Computed values

* RhSn2 (space group Cmce, no. 64): PBEsol unit-cell volume (Z = 8) 483.7 Å³
* Sb2InGaS6 (space group R3, no. 146): WC volume of the conventional unit cell (hexagonal axes) 695.6 Å³, number of formula units Z 3, volume per atom 23.19 Å³
* LaPd2Pt2Ag (space group Imm2, no. 44): HSE06 cell volume 221.4 Å³, number of atoms in the cell 12
* MgIrBi (space group F-43m, no. 216): r2SCAN unit cell volume 261.6 Å³, number of formula units Z 4
* Cs3RbCl2Br2 (space group I4/mmm, no. 139): PBE+D3 unit cell volume 753.3 Å³, number of formula units Z 2
* NaGaIn2F6 (space group R-3m, no. 166): r2SCAN unit cell volume (hexagonal axes) 443.8 Å³, number of atoms in the cell 30
* WTe3 (space group Cmcm, no. 63): r²SCAN+rVV10 cell volume V (Z = 4) 411.8 Å³
* MnPS3 (space group C2/m, no. 12): vdW-DF-cx cell volume 396.4 Å³, number of formula units Z 4, volume per atom 19.82 Å³
* NaSnFBr2 (space group P4/mmm, no. 123): PBEsol cell volume (Z = 1) 152.4 Å³, volume per atom 30.49 Å³
* Na3N (space group Pm-3m, no. 221): M06-SX volume of the conventional unit cell (Z = 1) 105.7 Å³
* CsBi2F7 (space group Cmmm, no. 65): r²SCAN+D3(BJ)-ATM cell volume 389.9 Å³, number of atoms in the cell 20
* In4AlP4As (space group Imm2, no. 44): PBEsol unit cell volume 496.1 Å³, number of formula units Z 2, volume per atom 24.81 Å³